Compound  Space group  Theory  Remark  Result
monoclinic Fe2Pd6Ga  C2/m, no. 12  r²SCAN  -  volume of the conventional unit cell (Z = 2) 258.5 Å³
ScZrFeGe2  C2/m  PBEsol  -  cell volume (Z = 4) 329.0 Å³
cubic elemental rhodium  Fm-3m, no. 225  PBEsol  -  unit-cell volume 53.97 Å³; number of atoms in the cell 4
rhombohedral NaH3N3C3O3Cl  R3m, no. 160  PBEsol  -  unit cell volume (hexagonal axes, Z = 3) 579.2 Å³
rhombohedral CdHg3S3Te  R3m, no. 160  vdW-DF3-opt1  -  cell volume V (hexagonal axes) 669.3 Å³; number of atoms in the cell 24
LiMg2Pt  Fm-3m  LDA  -  volume of the unit cell (16 atoms) 248.8 Å³; volume per atom 15.55 Å³
monoclinic W3Ge2Si4  Cm, no. 8  LDA  -  volume of the conventional unit cell 245.2 Å³; number of formula units Z 2
CsCl-type thallium monoiodide  -  PBEsol  -  cell volume (2 atoms) 70.82 Å³
rhombohedral LiCaF3  R3c, no. 161  PBE0  -  volume of the conventional unit cell (hexagonal axes) 369.9 Å³; number of atoms in the cell 30
zinc blende indium monoarsenide  F-43m, no. 216  PBEsol  -  cell volume 225.9 Å³; number of atoms in the cell 8
NaCu4S4  P-3m1  r²SCAN  -  unit-cell volume (Z = 1) 150.8 Å³
tetragonal Ca2ZnNSb  P4/mmm, no. 123  PET-MAD-S 1.6 (machine-learned potential)  -  unit cell volume (Z = 1) 99.88 Å³; volume per atom 19.98 Å³
calcium ferrite-type strontium scandate  -  HSE06  -  unit cell volume 347.8 Å³; number of atoms in the cell 28; volume per atom 12.42 Å³
tetragonal MnCu3In4  I4/mmm, no. 139  r²SCAN  doubtful  unit cell volume 272.0 Å³; number of atoms in the cell 16; volume per atom 17.00 Å³
V2In  I4/mmm  LDA  -  cell volume 90.74 Å³; number of atoms in the cell 6
FeAg3  Pm-3m  LDA  not the ground state  unit cell volume 60.29 Å³; number of formula units Z 1; volume per atom 15.07 Å³
beta-NiZn  Pm-3m  PBE+rVV10L  -  cell volume 23.91 Å³; number of atoms in the cell 2
orthorhombic Ba4PBr5  Immm, no. 71  PET-OMat-S (machine-learned potential)  -  unit cell volume (Z = 2) 825.1 Å³; volume per atom 41.25 Å³
TlNiInI6  P-1  r2SCAN+U  -  unit cell volume (72 atoms) 3357 Å³; volume per atom 46.62 Å³
trigonal PbGe2O6  P-31m, no. 162  r²SCAN  -  unit cell volume (9 atoms) 97.11 Å³; volume per atom 10.79 Å³
orthorhombic Mg3TeSe2  Cmc21, no. 36  PBEsol  -  unit-cell volume 680.4 Å³; number of formula units Z 4; volume per atom 28.35 Å³
La3BiSe3  C2/m  HSE06  -  cell volume V (28 atoms) 1026 Å³; volume per atom 36.66 Å³
TlSbB2O6  Cc  r²SCAN  -  cell volume V (Z = 4) 510.8 Å³
cubic GaHf4Se4S4  F-43m, no. 216  PBE  -  cell volume V (Z = 4) 1239 Å³
rhombohedral Sn7Se5Te2  R-3m, no. 166  r2SCAN0+SOC  -  unit cell volume (hexagonal axes) 1190 Å³; number of formula units Z 3
wurtzite-kesterite AZTS  -  LDA  -  volume of the unit cell 346.8 Å³; number of atoms in the cell 16; volume per atom 21.68 Å³
anatase (titanium(IV) oxide)  -  LDA  -  unit-cell volume 133.1 Å³; number of atoms in the cell 12
Fe2Rh5Ni  I4/mmm  BEEF-vdW  -  unit cell volume (16 atoms) 216.0 Å³
CeNi2Ga2  I4/mmm  PBEsol  -  cell volume V (10 atoms) 163.2 Å³
monoclinic AgSb  P21/m, no. 11  PET-OMat-S (machine-learned potential)  doubtful  unit cell volume 92.62 Å³; number of atoms in the cell 4
Ca2H2O2ClBr  P3m1  HSE06  -  unit-cell volume (Z = 1) 135.0 Å³
orthorhombic YZrAsS5  Pna21, no. 33  r2SCAN+rVV10  -  unit cell volume 645.8 Å³; number of formula units Z 4